First-principles data

Crystal & Space group & Functional & Result \\
\hline
LaIrAuSn2 & P4/nmm & r2SCAN & convex hull distance ΔE$_{hull}$ 0.0 meV atom⁻¹; E$_{coh}$ 4.92 eV per atom; density of states at the Fermi energy 0.49 per eV per atom; γ$_{band}$ 5.85 mJ/(mol K²); crystallographic density D$_x$ 10.98 g/cm³; E$_{form}$ (SOC) -0.713 eV per atom \\
Nb$_2$RhSe$_6$ & C2/m, No. 12 & r2SCAN+rVV10 & convex hull distance ΔE$_{hull}$ 75 meV atom⁻¹; E$_{coh}$ 4.74 eV per atom; density of states at the Fermi energy 0.30 per eV per atom; γ$_{band}$ 6.39 mJ/(mol K²); crystallographic density D$_x$ 6.43 g/cm³ \\